| crystal | space group | system | functional | result |
|---|---|---|---|---|
| PdPt2Bi2 | #166 | biaxially strained by +2% in the (0001) plane | r2SCAN | lowest optical phonon at the zone centre (negative if imaginary) 68.53 cm⁻¹ |
| AgAuZn5 | #123 | - | r2SCAN | unscreened plasma energy of free electrons 8.46 eV; least unscreened plasma energy over polarisations 8.12 eV; lowest plasmon 10.89 eV; plasmonic quality −ε1/ε2 at 633 nm 1.3; sunlight absorbed by an opaque piece 17 %; daylight through a 10 nm film 20 % |
| Ca2Pd3In | R-3m | - | r2SCAN | density of states within about 0.2 eV of the Fermi level 0.431 states/eV per atom |
| WC-type ZrTe(10-10)/cubic ZnS(100) stack | - | - | r²SCAN+rVV10 | shortest distance across 2.98 Å; interface dipole -0.648 eV |